Computed values

| Crystal | Symmetry | Method | Remark | Result |
|---|---|---|---|---|
| Y3NpSb4 | Pm-3m, #221 | PET-OMat-S (machine-learned potential) | - | unit cell volume (8 atoms) 241.1 Å³ |
| SrSbO2Cl | Cmcm, #63 | r2SCAN+rVV10 | - | unit cell volume (Z = 4) 368.4 Å³; volume per atom 18.42 Å³ |
| Mo2W2S5Te3 | P3m1, #156 | r2SCAN+rVV10 | - | unit cell volume 246.4 Å³; number of atoms in the cell 12 |
| Ba2AuHgSb2 | P-6m2 | r2SCAN+rVV10 | - | unit cell volume (6 atoms) 191.7 Å³ |
| In2Sn | C2/m, #12 | DFT-HSE06 | doubtful: it relaxed to a cell whose proportions differ from the given one's by over 8% | unit cell volume (12 atoms) 322.0 Å³ |
| zinc-blende AlP | F-43m, #216 | DFT (LDA) | - | unit cell volume 159.8 Å³; number of formula units Z 4 |
| CoPt2Pd2 | I4/mmm, #139 | DFT-PBEsol | - | unit cell volume 140.1 Å³; number of atoms in the cell 10; volume per atom 14.01 Å³ |
| PtAu | R-3m | DFT-r2SCAN | - | unit cell volume (hexagonal axes) 195.8 Å³; number of atoms in the cell 12; volume per atom 16.32 Å³ |
| CdZn3O4 | Cm | SevenNet-0 (machine-learned potential) | - | unit cell volume 215.7 Å³; number of atoms in the cell 16; volume per atom 13.48 Å³ |
| KCuS | P6_3/mmc, #194 | DFT-PBEsol | - | unit cell volume 125.0 Å³; number of atoms in the cell 6; volume per atom 20.83 Å³ |
| PbSi4C4Sn | Cm, #8 | DFT-PBEsol | - | unit cell volume (Z = 2) 272.2 Å³ |
| Zr3Nb3N4 | R32, #155 | optB88-vdW | - | unit cell volume (hexagonal axes, Z = 3) 406.4 Å³ |
| NaB3O5 | P21/c | optB86b-vdW | - | unit cell volume 1198 Å³; number of atoms in the cell 108 |
| BaSiF6 | R-3m, #166 | r2SCAN+U | - | unit cell volume (hexagonal axes) 313.4 Å³; number of atoms in the cell 24 |
| Tl4InCl5 | I4, #79 | r2SCAN+rVV10 | - | unit cell volume 617.2 Å³; number of atoms in the cell 20; volume per atom 30.86 Å³ |
| tetragonal rutile SnO2 | - | DFT-PBE | - | unit cell volume 75.48 Å³; number of formula units Z 2; volume per atom 12.58 Å³ |
| CuScTe2 | Cc, #9 | DFT-HSE06 | - | unit cell volume (Z = 4) 425.3 Å³ |
| Y5AlN6 | Cmmm, #65 | DFT-PBEsol | - | unit cell volume 325.9 Å³; number of formula units Z 2 |
| NiCo2Si2 | Pmma | DFT-PBEsol | - | unit cell volume (10 atoms) 112.4 Å³; volume per atom 11.24 Å³ |
| CoAgCu2 | C2/m, #12 | MACE-MPA-0 (machine-learned potential) | - | unit cell volume 106.9 Å³; number of formula units Z 2 |
| KZnGa3P4 | R3m | DFT-r2SCAN | - | unit cell volume (hexagonal axes, 27 atoms) 577.3 Å³ |
| delafossite InCuO2 | R-3m, #166 | PET-OMAD-S (machine-learned potential) | - | unit cell volume (hexagonal axes) 163.8 Å³; number of atoms in the cell 12 |
| RbAuI2 | I-42m, #121 | r2SCAN+rVV10 | - | unit cell volume 636.6 Å³; number of formula units Z 4 |
| GaAl3N4 | Cm, #8 | DFT-PBEsol | - | unit cell volume 171.0 Å³; number of formula units Z 2 |
| K4RuO4 | I4/m, #87 | r2SCAN+rVV10 | - | unit cell volume (18 atoms) 316.6 Å³ |
| V4Co5Sb5 | I-4, #82 | DFT-r2SCAN | - | unit cell volume (Z = 2) 468.3 Å³ |
| BaCa3Pd2O6 | C2, #5 | vdW-DF-cx | - | unit cell volume (24 atoms) 342.6 Å³; volume per atom 14.28 Å³ |
| Cd4Hg2Se2TeS3 | C2, #5 | DFT-PBEsol | doubtful: it relaxed to a cell whose proportions differ from the given one's by over 8% | unit cell volume 659.2 Å³; number of formula units Z 2 |
| Sc6Rh8Ir8Ge7 | Fm-3m | DFT-r2SCAN | - | unit cell volume (116 atoms) 1798 Å³ |
| NaF | Cmmm, #65 | DFT-r2SCAN | - | unit cell volume 162.7 Å³; number of formula units Z 6 |
| B2BrI5 | Pm, #6 | r2SCAN+D3(BJ) | - | unit cell volume 305.0 Å³; number of formula units Z 1 |
| SnP3 | R-3m, #166 | DFT (LDA) | - | unit cell volume (hexagonal axes) 471.8 Å³; number of formula units Z 6 |